Within r²SCAN, Ta3Cu2 (I4/mmm) (at 4 GPa) (remark: without LO-TO splitting) is found to have a top zone-centre optical mode of 211 cm⁻¹.
Within r²SCAN, Pb3(SeO3)2I2 (C2/c) (remark: without LO-TO splitting) is found to have a top zone-centre optical mode of 801 cm⁻¹.
tetragonal Ca1 Fe1 Ge2 Pd1 (I-4m2) was studied in GGA-PBEsol (remark: not the ground state; without LO-TO splitting), where its top zone-centre optical mode equals 259 cm⁻¹.
Within GGA-PBEsol, orthorhombic Au3 Cu3 Hf3 Ti2 Zr1 (Cmm2) (+1.2% [001] uniaxial strain) (remark: without LO-TO splitting) is found to have a top zone-centre optical mode of 252 cm⁻¹.
monoclinic Cl4 Cs3 Fr3 H2 (C2/m) was studied in PET-MAD-S 1.6 (machine-learned potential) (remark: without LO-TO splitting), where its top zone-centre optical mode equals 529 cm⁻¹.
Ti2CuAl3 (R-3m) (+1.5% biaxial strain in the (11-20) plane) was studied in EAM (force field) (remark: doubtful: it relaxed to a cell whose proportions differ from the given one's by over 8%; without LO-TO splitting), where its top zone-centre optical mode equals 426 cm⁻¹.
orthorhombic B1 Cu1 Se2 (Pna2_1) was studied in r²SCAN (remark: without LO-TO splitting), where its top zone-centre optical mode equals 616 cm⁻¹.
Ba3NiO4 (R-3c) (-2.4% uniaxial strain along [11-20]) was studied in HSE (remark: without LO-TO splitting), where its top zone-centre optical mode equals 614 cm⁻¹.
Within AM05, antiperovskite Sr3SnO (remark: without LO-TO splitting) is found to have a top zone-centre optical mode of 242 cm⁻¹.
Within r²SCAN, monoclinic RbC4O2N2H3S (C2/m) (remark: without LO-TO splitting) is found to have a top zone-centre optical mode of 3221 cm⁻¹.
Within HSE, rhombohedral ordered Cs0.5K0.5Br (R-3m) (remark: without LO-TO splitting) is found to have a top zone-centre optical mode of 111 cm⁻¹.
Within GGA-PBEsol, cubic Mg1 Rh2 Ta1 (Fm-3m) (remark: without LO-TO splitting) is found to have a top zone-centre optical mode of 316 cm⁻¹.